Within DFT (r2SCAN), rhombohedral KZn4Sb3O12 (R3) is found to have a theoretical least direct gap slope with log volume of -4.87 eV and a hydrostatic bulk modulus of 127 GPa.

Within DFT (r2SCAN), orthorhombic LiSCN (lithium thiocyanate) (Pnma) is found to have a theoretical least direct gap slope with log volume of 0.76 eV.

cubic nickel oxide was studied in r2SCAN+U, where its theoretical least direct gap slope with log volume equals -1.40 eV, its log moment slope with log volume equals 0.13 and its hydrostatic bulk modulus equals 213 GPa. In the lab, NiO (Fm-3m) shows a bulk modulus of 199 GPa (bunsenite, 298 K, isothermal).